{"compound": "monoclinic CoNi3Pd2", "space_group": "P2/m", "method": "DFT-PBEsol", "cell volume V (6 atoms) [Å³]": 71.62}
{"compound": "rhombohedral Ta4Cr", "space_group": "R-3m", "method": "r2SCAN+rVV10", "cell volume V (hexagonal axes) [Å³]": 248.7, "number of formula units Z": 3}
{"compound": "tetragonal YSc(PO4)2", "space_group": "I-4m2", "method": "DFT-r2SCAN", "cell volume V (24 atoms) [Å³]": 270.2}
{"compound": "PNH2Br3", "space_group": "P1", "method": "DFT-r2SCAN", "cell volume V [Å³]": 328.6, "number of formula units Z": 2}
{"compound": "PdAuAg6", "space_group": "P4/mmm", "method": "DFT-r2SCAN", "cell volume V (8 atoms) [Å³]": 135.8, "volume per atom [Å³]": 16.98}
{"compound": "trigonal Ca2YAs2", "space_group": "P-3m1", "method": "DFT-PBE", "cell volume V (Z = 1) [Å³]": 157.4}
{"compound": "rhombohedral Li4In2GaAs", "space_group": "R-3m", "method": "SevenNet-0 (machine-learned potential)", "cell volume V (hexagonal axes) [Å³]": 431.3, "number of formula units Z": 3}
{"compound": "monoclinic CsUO3Br", "space_group": "P2_1/m", "method": "DFT-PBEsol", "cell volume V [Å³]": 283.2, "number of formula units Z": 2}
{"compound": "monoclinic MgBeZn4S6", "space_group": "Cm", "method": "DFT-r2SCAN", "cell volume V [Å³]": 458.3, "number of atoms in the cell": 24}
{"compound": "trigonal GaAl5P3As3", "space_group": "P3m1", "method": "GFN1-xTB (tight binding)", "cell volume V [Å³]": 261.4, "number of atoms in the cell": 12}
{"compound": "Hg2Cu3S5", "space_group": "R3m", "method": "vdW-DF3-opt1", "cell volume V (hexagonal axes) [Å³]": 596.6, "number of formula units Z": 3}
{"compound": "tetragonal vanadium difluoride", "space_group": "P4_2/mnm", "method": "PET-OMat-S (machine-learned potential)", "cell volume V (Z = 2) [Å³]": 79.40}
{"compound": "CaScInO4", "space_group": "Pnma", "method": "DFT-HSE06", "cell volume V [Å³]": 339.6, "number of atoms in the cell": 28}
{"compound": "orthorhombic iridium diboride", "space_group": "Pmmn", "method": "DFT-PBEsol", "cell volume V (6 atoms) [Å³]": 56.43, "volume per atom [Å³]": 9.405}
{"compound": "monoclinic InSbTe4", "space_group": "C2/m", "method": "optB86b-vdW", "cell volume V (12 atoms) [Å³]": 372.1}
{"compound": "La5Sn3", "space_group": "P63/mcm", "method": "DFT-r2SCAN", "cell volume V (16 atoms) [Å³]": 555.3}
{"compound": "zinc-blende SiGe", "method": "WC", "cell volume V [Å³]": 169.8, "number of atoms in the cell": 8, "volume per atom [Å³]": 21.23}
{"compound": "tetragonal Sr2ScCrAsO3", "space_group": "P4/nmm", "method": "DFT-r2SCAN", "cell volume V (Z = 2) [Å³]": 266.7}
{"compound": "LuNbO4", "space_group": "P4/nbm", "method": "r2SCAN+U", "cell volume V (12 atoms) [Å³]": 140.3}
{"compound": "β-tritin tetranitride", "method": "r2SCAN+rVV10", "cell volume V [Å³]": 231.1, "number of atoms in the cell": 14, "volume per atom [Å³]": 16.51}
{"compound": "copper", "method": "DFT-PBEsol", "cell volume V [Å³]": 45.79, "number of atoms in the cell": 4}
{"compound": "rhombohedral KScSe2", "space_group": "R3m", "method": "DFT-PBEsol", "cell volume V (hexagonal axes) [Å³]": 304.9, "number of atoms in the cell": 12, "volume per atom [Å³]": 25.41}
{"compound": "monoclinic Cs2Cr2Cl5F", "space_group": "C2", "method": "r2SCAN+U+rVV10", "cell volume V (Z = 4) [Å³]": 1044}
{"compound": "tetragonal CsTi2P2", "space_group": "I4/mmm", "method": "DFT-PBEsol", "cell volume V (10 atoms) [Å³]": 254.5}
{"compound": "PrRe4Si2", "space_group": "Cmmm", "method": "DFT-PBEsol", "cell volume V [Å³]": 235.6, "number of formula units Z": 2}
{"compound": "TaVS6", "space_group": "P-1", "method": "DFT-r2SCAN", "cell volume V (Z = 4) [Å³]": 607.7}
{"compound": "triclinic CsNa3PbO4", "space_group": "P-1", "method": "DFT-r2SCAN", "cell volume V (36 atoms) [Å³]": 649.4}
{"compound": "rhombohedral Ge2Sb2Te3", "space_group": "R-3m", "method": "rev-vdW-DF2", "cell volume V (hexagonal axes, 21 atoms) [Å³]": 597.9}
{"compound": "orthorhombic InBPAs", "space_group": "Pmm2", "method": "DFT-PBEsol", "cell volume V (Z = 1) [Å³]": 74.90, "volume per atom [Å³]": 18.72}
{"compound": "tetragonal SrCa6Si", "space_group": "P4/mmm", "method": "DFT (LDA)", "cell volume V (Z = 1) [Å³]": 258.7, "volume per atom [Å³]": 32.34}
{"compound": "triclinic TiVMn2S8", "space_group": "P1", "method": "rVV10", "cell volume V (Z = 2) [Å³]": 442.4}
{"compound": "monoclinic CdMg4ZnO6", "space_group": "Cm", "method": "MACE-MPA-0+D3(BJ) (machine-learned potential)", "cell volume V [Å³]": 301.8, "number of atoms in the cell": 24}